Calculated properties

[r²SCAN+rVV10] EuIBr in Pnma: shortest Eu–Br bond length = 3.10 Å, shortest Eu–I bond length = 3.47 Å
[r²SCAN + spin-orbit coupling] lead oxide Pb2O3 in Cmcm (remark: The undoped crystal's own electrons and holes change the coefficient by 10 μV/K or more up to 10¹⁸ per cm³ at 900 K, and the second set's often at heavier doping and lower temperature too. Those values hang on the gap, and on giving electrons and holes the same relaxation time. r2SCAN usually makes a gap too narrow. HSE06 gives these bands a gap of 1.86 eV): intrinsic S at T = 900 K (DOS scattering model) = -697 μV K⁻¹
[r²SCAN+rVV10] C14H12MnN2O6 in P21/c: maximum sphere-projected spin moment = 4.18 μB, average spin splitting in the highest 1 eV of occupied states = 0.003 eV, mean spin splitting ⟨ΔEs⟩ of the empty bands (lowest 1 eV) = 0.010 eV, total energy of the lowest non-AM ordering minus that of the lowest AM ordering = -0.2 meV per magnetic atom
[r²SCAN+D3(BJ)] O in Cmcm: computed Eg = 1.23 eV
[r2SCAN meta-GGA] intermetallic Ni6IrZn2 in C2/m: volume per atom = 11.7 Å3/atom
[r²SCAN+U] KNpVCl6 in P-31c: convex hull distance ΔE_hull = 49 meV atom⁻¹, crystallographic density Dx = 3.26 g/cm3
[r2SCAN meta-GGA] europium iridium boride EuIr2B2 in Fddd: absolute value of eQV_zz/h at the boron nucleus = 1.22 MHz, highest NQR transition frequency for B = 0.700 MHz
[HSE06 hybrid DFT] ScPtAgIn in F-43m: wavenumber of the lowest-lying optical phonon at the Brillouin zone centre (negative if imaginary) = 71.50 1/cm
[r²SCAN with HSE06 band edges] Sr2GeO4 in Fddd, Al on Ge's site: number of unpaired electrons per defect of charge +1 = 0.00, number of unpaired electrons per defect of charge 0 = 1, number of unpaired electrons per defect of charge -1 = 0.00
[r2SCAN meta-GGA] FeAsTe in P21/c, at 300 K: κL along a = 17 W/m·K, lattice thermal conductivity along the b axis = 18 W/m·K, lattice thermal conductivity along [001] = 19 W/m·K
[r²SCAN with HSE06 band edges] La4SiO8 in Pnma, Nd-on-La substitution, Wyckoff position 4c at (0.01, 0.25, 0.01), growth conditions giving the defect its lowest formation energy (remark: further charges may be stable): defect formation energy at the valence band maximum (q = 0) = 0.00 eV, defect formation energy at the valence band maximum (q = -1) = 5.07 eV, defect formation energy at the valence band maximum (q = -2) = 10.57 eV
[DFT (PBEsol)] intermetallic NbRu2Cu in P4/mmm: bulk elastic modulus = 258 GPa
[r2SCAN meta-GGA] Sr2BN2F in Pnma: mh* (Fröhlich model) = 1.4 mₑ, electron Fröhlich mass = 0.46 mₑ
[MACE-MPA-0 (machine-learned potential)] intermetallic ZrV3Co2 in Fmm2 (remark: doubtful: the cell and its end members may not have kept one structure): formation energy referenced to the I4/mcm phases of V2Co and Zr2Co = 72.23 meV atom⁻¹
[HSE06 + spin-orbit coupling] In0.5Ga0.5P/In0.875Al0.125P on GaAs(001): Ec(In0.875Al0.125P) - Ec(In0.5Ga0.5P) = -0.152 eV, Ev(In0.5Ga0.5P) - Ev(In0.875Al0.125P) = -0.0722 eV, computed Eg(In0.5Ga0.5P) = 1.94 eV, computed Eg(In0.875Al0.125P) = 1.72 eV
[r2SCAN meta-GGA] Zn5Te4S in Imm2 (remark: signs depend on the cell's orientation): second-harmonic generation coefficient d32 = 44.0 pm/V, second-harmonic generation coefficient d31 = -37.1 pm/V, second-harmonic generation coefficient d33 = 3.12 pm/V